DFT results

Al2LaCaSi2 (space group C2/m) by DFT-PBEsol => conventional cell volume 263.4 Å³, number of formula units Z 2
SnGa4Sb2Se (space group I-42m) by HSE06+D3 => unit-cell volume (Z = 2) 428.2 Å³
Ni6ZrHf3 (space group Cm) by PET-OMat-S (machine-learned potential) => cell volume 302.3 Å³, number of formula units Z 2
bcc molybdenum by revPBE => cell volume (2 atoms) 31.82 Å³
ordered GaP0.6As0.4 (space group Imm2) by DFT-r2SCAN => cell volume (20 atoms) 423.6 Å³
Hg2OCl2 (space group P21/c) by r2SCAN+D4 => unit cell volume 445.4 Å³, number of formula units Z 4, volume per atom 22.27 Å³
Lu2NO2Cl5 (space group P1) by rev-vdW-DF2 => volume of the unit cell 240.8 Å³, number of formula units Z 1, volume per atom 24.08 Å³
In3P2Sb (space group C2221) by PBE+D3(BJ) => unit cell volume (Z = 4) 687.3 Å³
SnSi3C2Ge2 (space group P3m1) by GFN1-xTB (tight binding) => unit cell volume 140.3 Å³, number of formula units Z 1
SrK2Si2O6 (space group C2/m) by DFT-r2SCAN => unit cell volume (44 atoms) 723.8 Å³
Sn2Cd2S3Se (space group Cm) by DFT-PBEsol => unit cell volume 358.2 Å³, number of formula units Z 2
Si2S3 (space group R-3m) by rev-vdW-DF2 => cell volume (hexagonal axes) 261.4 Å³, number of atoms in the cell 15, volume per atom 17.43 Å³